formula; symmetry; theory; optical reflectivity R at 450 nm [%]; optical reflectivity R at 550 nm [%]; optical reflectivity R at 633 nm [%]; optical reflectivity R at 650 nm [%]
CrMnFe; No. 107; DFT-r2SCAN; 53; 53; 54; 54
Y2Ir4Ga3Sn; P-4m2; DFT-r2SCAN; 53; 54; 55; 55
Ca2PtSi3; Fmmm; DFT-r2SCAN; 39; 40; 37; 36
Hf3TaAl8; No. 160; DFT-r2SCAN; 58; 58; 57; 57
diyttrium carbide; No. 194; DFT-r2SCAN; 37; 36; 36; 36
Sc2Pd4Al3; No. 64; DFT-r2SCAN; 43; 51; 56; 57
YCu2GaGe; P4/nmm; DFT-r2SCAN; 45; 48; 46; 46
La3Zn2Si3; No. 63; DFT-r2SCAN; 44; 45; 47; 48
TiVMo6; No. 123; DFT-r2SCAN; 57; 60; 61; 61
LaGa2Al; C2/m; DFT-r2SCAN; 56; 54; 56; 56
HfRhIn; Cmcm; DFT-r2SCAN; 46; 52; 55; 55
Ti3AgN; No. 221; DFT-r2SCAN; 46; 55; 53; 52
Zr2CBi; No. 160; DFT-r2SCAN; 45; 49; 52; 51
ScAg3Au12; No. 123; DFT-r2SCAN; 46; 64; 84; 86
Ca2LaSe3; No. 71; r2SCAN+rVV10; 13; 8; 9; 10
ScZrSnC; P-3m1; DFT-r2SCAN; 44; 53; 53; 53
CaNi4Ge; No. 65; DFT-r2SCAN; 55; 61; 64; 64
SrCaCuGe2Si; No. 69; DFT-r2SCAN; 47; 44; 43; 42
Mn8N; No. 139; DFT-r2SCAN; 38; 43; 42; 43
VNiRuAl; No. 216; DFT-r2SCAN; 53; 49; 52; 53
BaMg4Ag2; No. 166; DFT-r2SCAN; 75; 76; 72; 70
Pt2Sb; No. 36; DFT-r2SCAN; 63; 65; 65; 65
CaPt2Ga5; No. 71; DFT-r2SCAN; 58; 63; 63; 62
Pd4Pt4Sn; No. 139; DFT-r2SCAN; 62; 66; 69; 69
CuAgZn6; No. 123; DFT-r2SCAN; 72; 71; 70; 70
RuIrZnSn; F-43m; DFT-r2SCAN; 42; 48; 44; 43
Ca3Ge2Si2; No. 12; DFT-r2SCAN; 46; 39; 41; 41
Sc3Cu4Si2; No. 189; DFT-r2SCAN; 52; 51; 50; 50
SrRh4Si4; P42/nmc; DFT-r2SCAN; 44; 49; 47; 46
Sc5Al2Sn; No. 140; DFT-r2SCAN; 44; 45; 50; 52
CaAu2; No. 74; DFT-r2SCAN; 53; 55; 48; 47
La2Pd8B; Amm2; DFT-r2SCAN; 52; 57; 57; 58